{"compound": "NaPO3NH3", "space_group": "P63", "system": "C on N's site, in equilibrium with the phases into which the crystal would decompose", "method": "r2SCAN with HSE06 band edges", "energy of formation for net charge 0 with the electron chemical potential at the VBM [eV]": 2.72, "energy of formation for net charge -1 with the electron chemical potential at the VBM [eV]": 4.99}
{"compound": "YMgInS4", "space_group": "Imma", "system": "Li on Mg's site, in the growth that favours it most", "method": "r2SCAN with HSE06 band edges", "energy of formation for net charge +3 with the electron chemical potential at the VBM [eV]": -0.03, "energy of formation for net charge +1 with the electron chemical potential at the VBM [eV]": 1.47, "energy of formation for net charge 0 with the electron chemical potential at the VBM [eV]": 1.36, "energy of formation for net charge -1 with the electron chemical potential at the VBM [eV]": 1.97}
{"compound": "rutile SnO2", "space_group": "P42/mnm", "system": "N on O's site, in the growth that favours it most", "method": "r2SCAN with HSE06 band edges", "remark": "further charges may be stable", "energy of formation for net charge 0 with the electron chemical potential at the VBM [eV]": 2.72, "energy of formation for net charge -1 with the electron chemical potential at the VBM [eV]": 5.28}
{"compound": "AgCuAl2O4", "space_group": "P-6m2", "system": "copper antisite on the aluminum site, at the allowed chemical potentials that minimize its formation energy", "method": "r2SCAN with HSE06 band edges", "remark": "further charges may be stable", "energy of formation for net charge -1 with the electron chemical potential at the VBM [eV]": 1.74, "energy of formation for net charge -2 with the electron chemical potential at the VBM [eV]": 4.46}
{"compound": "LiAsSe2", "space_group": "Cc", "system": "Co on Li's site, in the growth that favours it most", "method": "r2SCAN with HSE06 band edges", "remark": "further charges may be stable", "energy of formation for net charge +3 with the electron chemical potential at the VBM [eV]": 0.40, "energy of formation for net charge +2 with the electron chemical potential at the VBM [eV]": -0.06, "energy of formation for net charge +1 with the electron chemical potential at the VBM [eV]": 0.04, "energy of formation for net charge 0 with the electron chemical potential at the VBM [eV]": 1.15}
{"compound": "BaSbO2Cl", "space_group": "Cmcm", "system": "S on Cl's site, in the growth that favours it most", "method": "r2SCAN with HSE06 band edges", "energy of formation for net charge +1 with the electron chemical potential at the VBM [eV]": -0.07, "energy of formation for net charge 0 with the electron chemical potential at the VBM [eV]": 0.92, "energy of formation for net charge -1 with the electron chemical potential at the VBM [eV]": 2.17}
{"compound": "C16H10Cl4O6Zn", "space_group": "P-1", "system": "fluorine on the oxygen site, 2i, frac. coords. 0.03 0.97 0.68, atomic μ fixed by the host's decomposition phases", "method": "r2SCAN+rVV10 with HSE06 band edges", "remark": "further charges may be stable", "energy of formation for net charge +1 with the electron chemical potential at the VBM [eV]": 1.21, "energy of formation for net charge 0 with the electron chemical potential at the VBM [eV]": 2.90, "energy of formation for net charge -1 with the electron chemical potential at the VBM [eV]": 4.34}
{"compound": "NaLiB2N2H10", "space_group": "P-1", "system": "phosphorus on the nitrogen site, 2i, frac. coords. 0.11 0.76 0.14, atomic μ fixed by the host's decomposition phases", "method": "r2SCAN with HSE06 band edges", "energy of formation for net charge +2 with the electron chemical potential at the VBM [eV]": -2.57}
{"compound": "Bi2Te3", "space_group": "C2/m", "system": "lead on the bismuth site, 4i site at (0.23, 0, 0.69), under the growth conditions most favorable for the defect", "method": "r2SCAN+rVV10 with HSE06 band edges", "energy of formation for net charge +1 with the electron chemical potential at the VBM [eV]": 0.85, "energy of formation for net charge -1 with the electron chemical potential at the VBM [eV]": 1.50}
{"compound": "Li3DySb2", "space_group": "P-3m1", "system": "interstitial dysprosium, at the allowed chemical potentials that minimize its formation energy", "method": "r2SCAN with HSE06 band edges", "energy of formation for net charge +3 with the electron chemical potential at the VBM [eV]": 1.44, "energy of formation for net charge +2 with the electron chemical potential at the VBM [eV]": 1.51, "energy of formation for net charge +1 with the electron chemical potential at the VBM [eV]": 1.60, "energy of formation for net charge 0 with the electron chemical potential at the VBM [eV]": 1.72}
{"compound": "ilmenite-type MgSnO3", "space_group": "R-3", "system": "interstitial tin, at the allowed chemical potentials that minimize its formation energy", "method": "r2SCAN with HSE06 band edges", "energy of formation for net charge +4 with the electron chemical potential at the VBM [eV]": -7.96, "energy of formation for net charge +1 with the electron chemical potential at the VBM [eV]": 4.17, "energy of formation for net charge 0 with the electron chemical potential at the VBM [eV]": 7.95}
{"compound": "TmPtSb", "space_group": "F-43m", "system": "nitrogen on the antimony site, at the allowed chemical potentials that minimize its formation energy", "method": "r2SCAN with HSE06 band edges", "remark": "further charges may be stable", "energy of formation for net charge -1 with the electron chemical potential at the VBM [eV]": 4.79, "energy of formation for net charge -2 with the electron chemical potential at the VBM [eV]": 5.26, "energy of formation for net charge -3 with the electron chemical potential at the VBM [eV]": 6.33}
{"compound": "As2Se3", "space_group": "C2/m", "system": "Cr on As's site, site 4i at 0.3 0 0.86, in the growth that favours it most", "method": "r2SCAN+rVV10 with HSE06 band edges", "energy of formation for net charge +3 with the electron chemical potential at the VBM [eV]": 0.81, "energy of formation for net charge +2 with the electron chemical potential at the VBM [eV]": 0.90, "energy of formation for net charge 0 with the electron chemical potential at the VBM [eV]": -0.09}
{"compound": "NaCl-type SrSe", "system": "arsenic on the selenium site, at the allowed chemical potentials that minimize its formation energy", "method": "r2SCAN+rVV10 with HSE06 band edges", "energy of formation for net charge +3 with the electron chemical potential at the VBM [eV]": 0.80, "energy of formation for net charge +2 with the electron chemical potential at the VBM [eV]": 0.87, "energy of formation for net charge +1 with the electron chemical potential at the VBM [eV]": 0.53, "energy of formation for net charge 0 with the electron chemical potential at the VBM [eV]": 0.97, "energy of formation for net charge -1 with the electron chemical potential at the VBM [eV]": 2.24}
{"compound": "CaO2", "space_group": "C2/c", "system": "S on O's site, in equilibrium with the phases into which the crystal would decompose", "method": "r2SCAN with HSE06 band edges", "energy of formation for net charge +1 with the electron chemical potential at the VBM [eV]": 6.96, "energy of formation for net charge 0 with the electron chemical potential at the VBM [eV]": 8.72}
{"compound": "Ra2SrSe3", "space_group": "P-3m1", "system": "erbium on the strontium site, at the allowed chemical potentials that minimize its formation energy", "method": "r2SCAN+rVV10 with HSE06 band edges", "energy of formation for net charge +1 with the electron chemical potential at the VBM [eV]": -2.31, "energy of formation for net charge 0 with the electron chemical potential at the VBM [eV]": 0.61}